DFT results

Calculations on Pt on Ge's site in PtIn6Ge2O9 (space group Fm-3m) with r2SCAN with HSE06 band edges yield a (−/2−) thermodynamic transition level above the valence band edge of 1.42 eV, a (−/2−) thermodynamic transition level below the conduction band edge of 1.13 eV, a (2−/3−) thermodynamic transition level above the valence band edge of 1.87 eV, a (2−/3−) thermodynamic transition level below the conduction band edge of 0.68 eV, a (3−/4−) thermodynamic transition level above the valence band edge of 2.17 eV and a (3−/4−) thermodynamic transition level below the conduction band edge of 0.38 eV.

With r2SCAN+rVV10, we obtain for TlIrO<sub>3</sub> (space group R-3) a calculated fundamental gap including spin–orbit effects of 0.16 eV.

Calculations on KMn<sub>2</sub>Br<sub>7</sub> (space group Cmmm) with TM (remark: not the ground state) yield a magnetic moment per atom of 0.80 μB per atom.

Calculations on Nb<sub>3</sub>Fe<sub>8</sub>Pt (space group P3m1) with DFT-r2SCAN yield a Bader volume averaged over Nb sites of 14.4 Å^3, a Bader volume averaged over Fe sites of 12.2 Å^3 and a Bader volume averaged over Pt sites of 20.0 Å^3.

Calculations on NiRh<sub>4</sub>Zn<sub>2</sub>Sn (space group P4/mmm) with r2SCAN + SOC yield a MCA constant of -0.82 MJ/m³, a MAE of -0.57 meV per magnetic atom and a spin magnetization μ₀M of 0.25 T.

With r2SCAN+rVV10, we obtain for NiTiTe2 (space group Pmna) a density of states at the Fermi energy of 0.23 per eV per atom.

With DFT-r2SCAN, we obtain for AcRhSi<sub>3</sub> (space group I4mm) (face: (1 0 0), rich: Si) a (100) surface energy for the lowest-energy termination under the most Si-rich conditions of 1.09 J/m2.

With PET-OMat-S (machine-learned potential), we obtain for Ca<sub>4</sub>CuNi (space group Pmn2<sub>1</sub>) a ΔE<sub>f</sub> of -0.12 eV per atom.

With DFT-r2SCAN, we obtain for Sr3Zn4Al4 (space group I-43m) a bare intraband plasma frequency ħω_p of 4.04 eV, a ħω of the lowest plasmon of 11.79 eV, a plasmonic quality factor −ε<sub>1</sub>/ε<sub>2</sub> at 633 nm of 0.26, a total solar absorptance of an opaque surface of 38 %, a daylight transmittance of a 10 nm film of 22 % and an average interband ε₂ between 800 and 2500 nm of 37.

With DFT-r2SCAN, we obtain for Be<sub>7</sub>BO<sub>7</sub>N (space group P3m1) a bulk elastic modulus of 243 GPa.

Calculations on tellurite (TeO<sub>2</sub>) with r2SCAN+D4 yield a ΔE<sub>f</sub> of -1.10 eV per atom. Measurements on TeO2 (Pbca) find a formation enthalpy of -323 kJ/mol (orthorhombic).

Calculations on CsKVF2Br4 (space group I-4m2) with DFT-r2SCAN yield a magnetic moment per atom of 0.11 μB per atom.

With DFT-HSE06, we obtain for CdInSbTe (space group R3m) a lattice thermal conductivity along the most conductive direction at 300 K from the Boltzmann transport equation with HSE06 of 6.72 W/mK.

With DFT-r2SCAN, we obtain for Sr<sub>2</sub>Ni<sub>5</sub>Sn<sub>4</sub> (space group C2/m) a ⟨q<sub>Bader</sub>⟩(Sr) of 1.37 e, a ⟨q<sub>Bader</sub>⟩(Ni) of -0.38 e and a ⟨q<sub>Bader</sub>⟩(Sn) of -0.21 e.

With DFT-r2SCAN, we obtain for amorphous TiZrAl (atomic ratio Ti:Zr:Al = 47:27:26) (remark: a learned potential made the glass; some cells are partly ordered; this method failed its lab check) a total thermal conductivity (T = 600 K) of 8.59 W/mK.

Calculations on MnCoRuGa (space group F-43m) with DFT-r2SCAN yield a wavelength of the dip in R(λ) of 720 nm and a dip reflectance of 51 %.

With DFT-r2SCAN, we obtain for Ti<sub>6</sub>IrZn<sub>5</sub> (space group Cmmm) a ⟨q<sub>Bader</sub>⟩(Ti) of 1.21 e, a ⟨q<sub>Bader</sub>⟩(Ir) of -2.41 e and a ⟨q<sub>Bader</sub>⟩(Zn) of -0.97 e.

With HSE06 + SOC, we obtain for electrons in MgInGaF6 (space group P312) a thermopower S with 1e+18 carriers/cm³ at 900 K of -722 uV/K, a thermopower S with 1e+19 carriers/cm³ at 900 K of -524 uV/K, a thermopower S with 1e+20 carriers/cm³ at 900 K of -327 uV/K and a thermopower S with 1e+21 carriers/cm³ at 900 K of -144 uV/K.

With DFT-HSE06, we obtain for sulfur on the selenium site (3-fold site) in Cs<sub>2</sub>BaCd<sub>2</sub>Se<sub>4</sub> (space group C2/m) (1 in 12) a ΔE<sub>sub</sub> of 0.10 eV.

Calculations on Co<sub>2</sub>Zr<sub>2</sub>TaN<sub>5</sub> (space group P-3m1) with DFT-r2SCAN yield a largest atom-resolved magnetic moment of 1.87 μ_B, a saturation magnetization of 0.00 T and an energy of the lowest non-ferromagnetic order relative to the ferromagnetic state of -49 meV per magnetic atom.

Calculations on Ti<sub>5</sub>W<sub>3</sub>In<sub>2</sub> (space group Pmmm) with DFT-r2SCAN yield a ΔE<sub>f</sub> of -0.15 eV per atom.

With DFT-r2SCAN, we obtain for Fe2Al (space group Cmcm) a volume-normalized absorption cross section of a small nanosphere in water (400–700 nm) of 20 μm²/μm³ and a volume-normalized absorption cross section of a small nanosphere in water (700–1350 nm) of 5.9 μm²/μm³.

With OFR2, we obtain for Au<sub>7</sub>Ge (space group Fm-3m) a ΔE<sub>f</sub> of 0.07 eV per atom.

With DFT-r2SCAN, we obtain for Al<sub>2</sub>S<sub>3</sub> (space group C2/m) an electron effective mass m* of 0.51 m_0.